{"compound": "MgB2O4", "space_group": "C2/c", "method": "DFT-LDA", "volume of the conventional unit cell (28 atoms) [Å³]": 212.2}
{"compound": "rhombohedral AuRbF6", "space_group": "No. 148", "method": "r2SCAN meta-GGA", "volume of the conventional unit cell (hexagonal axes) [Å³]": 380.2, "number of formula units Z": 3}
{"compound": "monoclinic Ga3InTe2S2", "space_group": "No. 6", "method": "rev-vdW-DF2", "volume of the conventional unit cell [Å³]": 220.0, "number of atoms in the cell": 8}
{"compound": "monoclinic Ga3Cu8La3", "space_group": "No. 12", "method": "r2SCAN meta-GGA", "volume of the conventional unit cell (Z = 2) [Å³]": 498.1, "volume per atom [Å³]": 17.79}
{"compound": "monoclinic BiSCl (bismuth thiochloride)", "space_group": "No. 11", "method": "MACE-MPA-0+D3(BJ) (machine-learned potential)", "volume of the conventional unit cell (6 atoms) [Å³]": 171.6}
{"compound": "triclinic Os4Mn5La7O24", "space_group": "No. 1", "method": "r2SCAN meta-GGA", "volume of the conventional unit cell (Z = 1) [Å³]": 502.8}
{"compound": "rhombohedral Eu2SSe", "space_group": "No. 166", "method": "DFT (PBE)", "volume of the conventional unit cell (hexagonal axes) [Å³]": 318.6, "number of formula units Z": 3, "volume per atom [Å³]": 26.55}
{"compound": "orthorhombic Ag3Ir", "space_group": "No. 65", "method": "r2SCAN+SOC", "volume of the conventional unit cell [Å³]": 130.1, "number of atoms in the cell": 8}
{"compound": "triclinic AlGa3In2As6", "space_group": "No. 1", "method": "r2SCAN+rVV10", "volume of the conventional unit cell [Å³]": 291.1, "number of atoms in the cell": 12, "volume per atom [Å³]": 24.26}
{"compound": "hexagonal Ga2Ni3Ba", "space_group": "No. 191", "method": "BEEF-vdW", "volume of the conventional unit cell [Å³]": 103.9, "number of formula units Z": 1, "volume per atom [Å³]": 17.32}
{"compound": "wurtzite cadmium(II) telluride", "space_group": "No. 186", "method": "optB88-vdW", "volume of the conventional unit cell (Z = 2) [Å³]": 145.8, "volume per atom [Å³]": 36.46}
{"compound": "monoclinic HfAlLaCaO6", "space_group": "No. 7", "method": "r2SCAN meta-GGA", "volume of the conventional unit cell [Å³]": 238.2, "number of formula units Z": 2}
{"compound": "rhombohedral PdCoSe3", "space_group": "No. 161", "method": "DFT (PBEsol)", "volume of the conventional unit cell (hexagonal axes) [Å³]": 535.7, "number of formula units Z": 6, "volume per atom [Å³]": 17.86}
{"compound": "2H-copper scandium oxide", "space_group": "No. 194", "method": "LDA+U", "volume of the conventional unit cell (8 atoms) [Å³]": 97.04}
{"compound": "B2 MgLi", "space_group": "No. 221", "method": "PBE+D3(BJ)", "volume of the conventional unit cell (Z = 1) [Å³]": 37.31}
{"compound": "rhombohedral Zn2CdMgS4", "space_group": "No. 160", "method": "SevenNet-l3i5 (machine-learned potential)", "volume of the conventional unit cell (hexagonal axes) [Å³]": 537.4, "number of atoms in the cell": 24}
{"compound": "Ni2O3", "space_group": "R-3", "method": "r2SCANh", "volume of the conventional unit cell (hexagonal axes, Z = 6) [Å³]": 267.9}
{"compound": "tetragonal PtRhV2", "space_group": "No. 123", "method": "r2SCAN meta-GGA", "volume of the conventional unit cell [Å³]": 54.74, "number of atoms in the cell": 4, "volume per atom [Å³]": 13.69}
{"compound": "tetragonal CuLi2SbS4", "space_group": "No. 121", "method": "r2SCAN+rVV10", "volume of the conventional unit cell (Z = 2) [Å³]": 325.0}
{"compound": "cubic HgPtLu2", "space_group": "No. 225", "method": "r2SCAN meta-GGA", "volume of the conventional unit cell (16 atoms) [Å³]": 344.2, "volume per atom [Å³]": 21.51}
{"compound": "triclinic B2Al3InN6", "space_group": "No. 1", "method": "DFT (PBEsol)", "volume of the conventional unit cell [Å³]": 112.9, "number of atoms in the cell": 12, "volume per atom [Å³]": 9.409}
{"compound": "orthorhombic CuYO3", "space_group": "No. 62", "method": "r2SCAN+U", "volume of the conventional unit cell (Z = 4) [Å³]": 226.2, "volume per atom [Å³]": 11.31}
{"compound": "MgZnS2", "space_group": "Pnma", "method": "DFT (PBEsol)", "volume of the conventional unit cell [Å³]": 314.6, "number of atoms in the cell": 16, "volume per atom [Å³]": 19.66}
{"compound": "hexagonal LiIBr2", "space_group": "No. 194", "method": "DFT (PBEsol)", "volume of the conventional unit cell (Z = 2) [Å³]": 242.5}